Simulation summary

* Hf-Pt-Ga compound HfPt9Ga2 (P4/mmm): r2SCAN number of electrons in occupied 4p states per Ga atom 2.1, barycentre of the filled part of the Ga 4p band referenced to the Fermi energy -4.96 eV
* Ba-In-Al compound BaIn2Al2 (P4/nmm): r2SCAN number of electrons in occupied 3p states per Al atom 2.2, barycentre of the filled part of the Al 3p band referenced to the Fermi energy -3.02 eV